Simulation summary

We ran r2SCAN+rVV10 on Cs2SrCaBi2 (space group P21/m) and found that its density ρ is 5.22 g/cm^3, its E$_{hull}$ (compound itself excluded from the hull) is 30 meV per atom and its cohesive energy per atom is 2.69 eV atom⁻¹.
When CuZnGeO4 (space group Pccm) is calculated with r2SCAN, the density ρ is 4.97 g/cm^3, the E$_{hull}$ (compound itself excluded from the hull) is 109 meV per atom and the cohesive energy per atom is 4.32 eV atom⁻¹.
When triclinic Rb(AsF$_3$)(BF$_4$) (space group P$\bar{1}$) is calculated with r2SCAN, the density ρ is 2.93 g/cm^3, the E$_{hull}$ (compound itself excluded from the hull) is 28 meV per atom and the cohesive energy per atom is 4.43 eV atom⁻¹.
When monoclinic SbB$_3$O$_6$ (space group C2) is calculated with PBE, the density ρ is 3.49 g/cm^3, the E$_{hull}$ (compound itself excluded from the hull) is -35 meV per atom and the cohesive energy per atom is 6.15 eV atom⁻¹.